Computed values

| compound | space group | method | remark | result |
|---|---|---|---|---|
| AuTlI4 | C2/m, #12 | PET-MAD-S 1.6 (machine-learned potential) | - | cell volume (Z = 2) 500.9 Å³ |
| Fe3Ni5Si | P4/mmm | r2SCAN meta-GGA | - | unit cell volume (Z = 2) 207.2 Å³ |
| D022 TiAl3 | I4/mmm | DFT-LDA | - | volume of the conventional unit cell (Z = 2) 121.7 Å³; volume per atom 15.21 Å³ |
| Cd3Sb2 | Pn-3m | r2SCAN meta-GGA | - | volume of the unit cell (10 atoms) 309.4 Å³ |
| TiCo6Ge6 | P6/mmm, #191 | DFT (PBEsol) | - | unit cell volume 162.1 Å³; number of atoms in the cell 13; volume per atom 12.47 Å³ |
| ordered Sc0.375In0.375Al0.25N | P2/m, #10 | PET-OMAD-S (machine-learned potential) | - | cell volume V 176.1 Å³; number of atoms in the cell 16 |
| Ni5CuIn2 | R-3m, #166 | DFT (PBEsol) | - | unit cell volume (hexagonal axes) 303.2 Å³; number of atoms in the cell 24; volume per atom 12.63 Å³ |
| gamma-TiCu | P4/nmm, #129 | RPBE | - | unit-cell volume (Z = 2) 59.60 Å³ |
| K2PbCl6 | P-3m1, #164 | mBEEF | - | conventional cell volume (9 atoms) 268.3 Å³; volume per atom 29.81 Å³ |
| Ba2Ni2Pd2Sb3 | I-4m2, #119 | PET-OMat-S (machine-learned potential) | - | cell volume (18 atoms) 447.2 Å³; volume per atom 24.84 Å³ |
| NiRhCo8 | P4/m, #83 | r2SCAN meta-GGA | - | volume of the unit cell (10 atoms) 111.8 Å³; volume per atom 11.18 Å³ |
| SF4 | I-43m, #217 | r²SCAN+D4 | - | volume of the unit cell 606.0 Å³; number of atoms in the cell 40 |
| LaY4Te5 | Immm | r²SCAN+rVV10 | - | unit cell volume 597.6 Å³; number of atoms in the cell 20 |
| ZrO2 | Pca21 | DFT (PBEsol) | doubtful: two programs disagree under PBEsol | cell volume 134.6 Å³; number of atoms in the cell 12 |
| GeNbO | P2_1, #4 | r2SCAN meta-GGA | - | volume of the unit cell (Z = 24) 1025 Å³; volume per atom 14.24 Å³ |
| ZrCo6Ge3Si3 | P-6m2, #187 | PET-OMat-S (machine-learned potential) | - | volume of the unit cell (13 atoms) 164.2 Å³ |
| Rb2Y2SnS6 | P-31m, #162 | r2SCAN meta-GGA | - | unit cell volume (11 atoms) 316.5 Å³ |
| Sc3Cd2AgSn3 | Amm2, #38 | SevenNet-0 (machine-learned potential) | - | unit cell volume 413.3 Å³; number of atoms in the cell 18 |
| MgGa2SnAs4 | I-42m | SevenNet-l3i5+D3(BJ) (machine-learned potential) | - | cell volume 404.2 Å³; number of atoms in the cell 16; volume per atom 25.26 Å³ |
| HgCl | I4/mmm | vdW-DF2 | - | unit-cell volume (8 atoms) 249.6 Å³; volume per atom 31.20 Å³ |
| PbTe | P6_3/mmc, #194 | DFT (PBEsol) | - | conventional cell volume 166.0 Å³; number of atoms in the cell 4; volume per atom 41.49 Å³ |
| Na6CuIn7Se14 | R3, #146 | r2SCAN meta-GGA | - | conventional cell volume (hexagonal axes) 2008 Å³; number of formula units Z 3; volume per atom 23.90 Å³ |
| Pb2HfSnO6 | Fm-3m, #225 | SCAN | - | volume of the conventional unit cell (40 atoms) 543.1 Å³ |
| TiTa5Mn6C2 | I4_1md, #109 | r2SCAN meta-GGA | - | volume of the unit cell 776.2 Å³; number of atoms in the cell 56 |